Ba<sub>3</sub>CaTe<sub>4</sub> (space group Cmmm, #65), (001) in-plane biaxial strain of +1%
functional: DFT-r2SCAN
lowest optical phonon frequency at Γ (imaginary shown as negative): 44.32 cm^-1
mean high-frequency relative permittivity: 5.456
n<sub>∞</sub> (orientational average): 2.336

LaRu<sub>2</sub>SiAs (space group I4mm, #107), (001) in-plane biaxial strain of +1%
functional: DFT-HSE06
lowest optical phonon frequency at Γ (imaginary shown as negative): 117.8 cm^-1

Al2Ge2O7 (space group P43212)
functional: MACE-MPA-0 (machine-learned potential)
lowest optical phonon frequency at Γ (imaginary shown as negative): -135.9 cm^-1

Sc2O2Se (space group P-3m1), -1% uniaxial strain along [0001]
functional: DFT-r2SCAN
lowest optical phonon frequency at Γ (imaginary shown as negative): 154.3 cm^-1

Mg4PbSiO8 (space group P3m1)
functional: DFT-PBEsol
lowest optical phonon frequency at Γ (imaginary shown as negative): 64.50 cm^-1
mean high-frequency relative permittivity: 3.659
n<sub>∞</sub> (orientational average): 1.913

Mg<sub>2</sub>BeZnSe<sub>4</sub> (space group I-42m, #121)
functional: DFT-r2SCAN
lowest optical phonon frequency at Γ (imaginary shown as negative): 85.00 cm^-1

ZnIn<sub>2</sub>SnN<sub>4</sub> (space group I-4, #82)
functional: MACE-MPA-0+D3(BJ) (machine-learned potential)
lowest optical phonon frequency at Γ (imaginary shown as negative): 116.8 cm^-1

Cu<sub>2</sub>ZnSiSe<sub>2</sub>Te<sub>2</sub> (space group Fmm2, #42), uniaxial [001] strain of +2%, laterally clamped
functional: PET-OMAD-S (machine-learned potential)
lowest optical phonon frequency at Γ (imaginary shown as negative): 58.09 cm^-1

Be4Se3O (space group P-43m), on the lattice of Be4S3O
functional: DFT-r2SCAN
lowest optical phonon frequency at Γ (imaginary shown as negative): 153.2 cm^-1
mean high-frequency relative permittivity: 5.814
n<sub>∞</sub> (orientational average): 2.411
Δn (n<sub>e</sub> − n<sub>o</sub>): 0.000

BeCuP (space group F-43m)
functional: DFT-r2SCAN
lowest optical phonon frequency at Γ (imaginary shown as negative): 217.5 cm^-1
average κ<sub>L</sub> at 300 K: 4.634 W/m·K
Tr(κ<sub>L</sub>)/3 at 300 K with zero isotopic mass variance: 4.661 W/m·K

Zr4NiCu (space group I422)
functional: DFT-r2SCAN
lowest optical phonon frequency at Γ (imaginary shown as negative): 108.8 cm^-1

Ga<sub>5</sub>PAs<sub>4</sub> (space group I-4m2, #119), (001) in-plane biaxial strain of -0.8%
functional: DFT-HSE06
lowest optical phonon frequency at Γ (imaginary shown as negative): 64.84 cm^-1